Compound, Space group, Functional, Theoretical band-gap energy [eV]
La2AuZn7, P-4m2, r²SCAN, 0.00